Simulation summary

r²SCAN predicts that Na₃Li₃MgCl₈ in R-3m has an electron density of states mass of 0.43 m_e, an effective density of conduction states at 300 K of 7.1e+18 per cm³, a distance to the next conduction band of 1.24 eV, a hole mass of 3.1 m_e, a hole density of states mass of 8.3 m_e and an effective density of valence states at 300 K of 6e+20 per cm³. r²SCAN predicts that FrBi(SeO₄)₂ in R-3 has an electron density of states mass of 0.68 m_e, an effective density of conduction states at 300 K of 1.4e+19 per cm³, a distance to the next conduction band of 1.26 eV, a hole mass of 8.3 m_e, a hole density of states mass of 14 m_e and an effective density of valence states at 300 K of 1.3e+21 per cm³.